Compound  Symmetry  Theory  Remark  Onset of direct absorption at 1 per μm [eV]  Calculated onset above band gap [eV]  Onset of direct absorption at 10 per μm [eV]  Direct absorption at 589 nm [per μm]  Efficiency of an ideal solar cell 0.5 μm thick by direct absorption [%]
monoclinic BiBr₂Cl  C2/m, no. 12  r²SCAN+rVV10 shifted to the HSE06 gap  -  3.75  0.15  4.14  0.00  0.4
triclinic C₇H₁₄N₄O₅S  P1, no. 1  r²SCAN+rVV10 shifted to the HSE06 gap  -  5.04  0.18  5.09  0.00  0.0
rhombohedral RbNa₂NpBr₆  R3, no. 146  r²SCAN+rVV10 shifted to the HSE06 gap  -  5.02  1.21  5.17  0.00  0.0
monoclinic sodium trisilicate  P2₁/c, no. 14  r²SCAN shifted to the HSE06 gap  -  6.32  0.18  8.08  0.00  0.0
monoclinic Rb₂TlF₃  C2/m, no. 12  r²SCAN shifted to the HSE06 gap  -  5.44  0.28  5.54  0.00  0.0
orthorhombic RbBeVO₄  Pna2₁, no. 33  r²SCAN shifted to the HSE06 gap  -  5.16  0.05  5.32  0.00  0.0
C10H12O14Y2  P-1  r²SCAN+rVV10 shifted to the HSE06 gap  -  5.69  0.20  6.61  0.00  0.0
monoclinic Li₃Pm₂DyS₆  C2/m, no. 12  r²SCAN shifted to the HSE06 gap  4f levels left out  3.62  0.91  3.70  0.00  0.7
trigonal KPbLaBr₆  P3̄1c, no. 163  r²SCAN+rVV10 shifted to the HSE06 gap  -  5.20  0.05  5.75  0.00  0.0
triclinic C₁₀H₁₈N₄O₆  P1̄, no. 2  r²SCAN+rVV10 shifted to the HSE06 gap  -  6.07  0.23  7.07  0.00  0.0
monoclinic Cs₂SnSeS₂  C2/m, no. 12  r²SCAN+rVV10 shifted to the HSE06 gap  -  3.31  0.21  3.73  0.00  2.0
C14H18N4O12Zn  P-1  r²SCAN+rVV10 shifted to the HSE06 gap  -  4.44  0.61  5.21  0.00  0.0
rhombohedral Tl₂MnSnCl₆  R3̄, no. 148  r²SCAN+U+rVV10 shifted to the HSE06 gap  -  3.74  0.41  4.05  0.00  0.7
orthorhombic Sn₂IF₃  C222₁, no. 20  r²SCAN shifted to the HSE06 gap  -  3.55  0.26  3.96  0.00  1.0
monoclinic Cu₂MoO₄(SeO₃)  P2₁/c, no. 14  r²SCAN+rVV10 shifted to the HSE06 gap  -  3.51  0.05  3.95  0.00  1.2
monoclinic C₄H₅N₃S  P2₁/c, no. 14  r²SCAN+rVV10 shifted to the HSE06 gap  -  3.54  0.05  3.79  0.00  1.1
C10H12N2O2S  P-1  r²SCAN+rVV10 shifted to the HSE06 gap  -  4.54  0.18  4.76  0.00  0.0
orthorhombic CaBiO(CO₃)F  Pcca, no. 54  r²SCAN shifted to the HSE06 gap  -  5.15  1.11  5.54  0.00  0.0
orthorhombic Cs₃B₃O₄(OH)₄·2H₂O  Cmc2₁, no. 36  r²SCAN shifted to the HSE06 gap  -  6.89  0.78  8.05  0.00  0.0
monoclinic C₂H₇CuNO₆P₂  P2₁/c, no. 14  r²SCAN+rVV10 shifted to the HSE06 gap  -  4.47  0.07  5.90  0.00  0.0
monoclinic K₃Er₂YS₆  C2/m, no. 12  r²SCAN+rVV10 shifted to the HSE06 gap  4f levels left out  4.02  0.76  4.09  0.00  0.0
monoclinic ordered In₀.₅Ga₀.₅F₂  C2/c, no. 15  r²SCAN+rVV10 shifted to the HSE06 gap  -  4.25  0.45  4.61  0.00  0.0
laurionite-type strontium hydroxide iodide  -  r²SCAN shifted to the HSE06 gap  -  5.00  0.13  5.63  0.00  0.0
K2CdGe2O6  C2221  r²SCAN shifted to the HSE06 gap  -  4.30  0.09  5.30  0.00  0.0